Computed values

Calculations on triclinic ZrAuGaSn (P-1) with r²SCAN yield a unit-cell volume (4 atoms) of 77.09 Å³ and a volume per atom of 19.27 Å³.
With r²SCAN, we obtain for Ni4PdPt (Amm2) a unit-cell volume of 146.6 Å³ and a number of atoms in the cell of 12.
With rVV10, we obtain for trigonal NbZrSTe3 (P3m1) a volume of the unit cell of 163.8 Å³, a number of formula units Z of 1 and a volume per atom of 27.30 Å³.
With MACE-MPA-0+D3(BJ) (machine-learned potential), we obtain for BeCdSe2 (Pna21) a unit cell volume of 352.3 Å³, a number of formula units Z of 4 and a volume per atom of 22.02 Å³.
Calculations on rhombohedral Rb4SmTm3Se8 (R-3m) with r²SCAN+rVV10 yield a cell volume V (hexagonal axes, 48 atoms) of 1427 Å³ and a volume per atom of 29.72 Å³.
With r²SCAN+rVV10, we obtain for monoclinic CaTi2O5 (C2) a unit cell volume (48 atoms) of 564.5 Å³.
Calculations on rhombohedral Na2Ca6N3 (R-3m) with r²SCAN yield a unit cell volume (hexagonal axes) of 861.6 Å³ and a number of atoms in the cell of 33.
Calculations on LiTlTe (P4/nmm) with r²SCAN+rVV10 yield a cell volume (Z = 2) of 168.9 Å³.
Calculations on TaV2NbO10 (Amm2) with WC yield a cell volume of 431.5 Å³ and a number of formula units Z of 2.
Calculations on RuB3 (P3m1) with r²SCAN yield a conventional cell volume (Z = 3) of 99.24 Å³ and a volume per atom of 8.270 Å³.
With GGA-PBEsol, we obtain for orthorhombic Al3GaN2As2 (Cmm2) a cell volume of 252.7 Å³ and a number of formula units Z of 2.
With GGA-PBEsol, we obtain for tetragonal CuHg2GaTe4 (I-4) a unit cell volume of 486.5 Å³, a number of atoms in the cell of 16 and a volume per atom of 30.41 Å³.
Calculations on triclinic Ti5Mo (P-1) with r²SCAN yield a volume of the conventional unit cell of 100.9 Å³, a number of atoms in the cell of 6 and a volume per atom of 16.81 Å³.
Calculations on cubic ZrFe2Ga (Fm-3m) with MACE-MPA-0 (machine-learned potential) yield a unit cell volume (16 atoms) of 228.8 Å³.
Calculations on Sr2ZnTl (Fm-3m) with r²SCAN yield a unit cell volume of 505.1 Å³, a number of formula units Z of 4 and a volume per atom of 31.57 Å³.
With r²SCAN+D4, we obtain for cubic GaI (Fm-3m) a volume of the conventional unit cell (Z = 4) of 277.4 Å³.
With HSE, we obtain for triclinic La4Ga3FeO12 (P-1) a cell volume V of 237.9 Å³ and a number of atoms in the cell of 20.
Calculations on monoclinic IrNi2CuPtAl5 (Cm) with MACE-MPA-0 (machine-learned potential) yield a unit cell volume (20 atoms) of 288.1 Å³.
With GGA-PBEsol, we obtain for tetragonal PtCd3 (I4/mmm) a volume of the unit cell (8 atoms) of 143.9 Å³ and a volume per atom of 17.99 Å³.
With SevenNet-0 (machine-learned potential), we obtain for FeIr3 (Pm-3m) (remark: not the ground state) a volume of the conventional unit cell (4 atoms) of 55.10 Å³.
With r²SCAN+rVV10, we obtain for tetragonal Ba2Sr2BiSbO (I4mm) a conventional cell volume of 465.1 Å³ and a number of formula units Z of 2.
Calculations on tetragonal WSO6 (P4/mmm) with GGA-PBE yield a unit cell volume of 101.8 Å³, a number of formula units Z of 1 and a volume per atom of 12.73 Å³.
Calculations on Hf2NbV6 (P-3m1) with GGA-PBE yield a unit cell volume of 286.9 Å³ and a number of atoms in the cell of 18.
With PET-MAD-S 1.6 (machine-learned potential), we obtain for tetragonal ZnAl2O4 (I4/mmm) a volume of the unit cell (Z = 2) of 145.2 Å³.
With AM05, we obtain for Ta2Ge (I4/mmm) a unit-cell volume of 100.1 Å³ and a number of atoms in the cell of 6.
Calculations on orthorhombic Cd2HgMg2S4Se (Imm2) with r²SCAN yield a cell volume V of 402.6 Å³ and a number of atoms in the cell of 20.
With r²SCAN, we obtain for cubic Mn2VAl (Fm-3m) a cell volume V of 221.9 Å³, a number of atoms in the cell of 16 and a volume per atom of 13.87 Å³.
With r²SCAN, we obtain for cubic CoAl2 (Fm-3m) a unit cell volume (Z = 4) of 176.9 Å³ and a volume per atom of 14.74 Å³.
Calculations on Pb2SeTe (R-3m) with PET-OMat-S (machine-learned potential) yield a volume of the conventional unit cell (hexagonal axes) of 391.5 Å³, a number of formula units Z of 3 and a volume per atom of 32.62 Å³.
Calculations on monoclinic Ga2AlInN2As2 (Pm) with HSE yield a conventional cell volume of 137.1 Å³ and a number of atoms in the cell of 8.
Calculations on monoclinic SnSi7 (Pm) with GFN1-xTB (tight binding) yield a unit-cell volume of 183.7 Å³ and a number of atoms in the cell of 8.
With GGA-PBE, we obtain for GaSe (Fm-3m) a unit cell volume (Z = 4) of 169.9 Å³ and a volume per atom of 21.24 Å³.